We ran r2SCAN+rVV10 on C15H17N3O3S in P-1, no. 2 and found that its electron effective mass m_n* (density of states) is 11 m0, its effective density of states in the conduction band at room temperature is 9.1e+20 per cm³, its energy separation to the next conduction band is 0.00 eV, its effective mass (holes) is 1.9 m0, its valence-band density-of-states effective mass is 3.2 m0 and its effective density of states in the valence band at room temperature is 1.5e+20 per cm³.
We ran DFT-r2SCAN on La2IrO6 in P21/c, no. 14 and found that its electron effective mass m_n* (density of states) is 3.3 m0, its effective density of states in the conduction band at room temperature is 1.5e+20 per cm³, its energy distance to the next-lowest conduction band with the same spin orientation is 0.09 eV, its effective mass (holes) is 8.7 m0, its valence-band density-of-states effective mass is 11 m0 and its effective density of states in the valence band at room temperature is 9.3e+20 per cm³.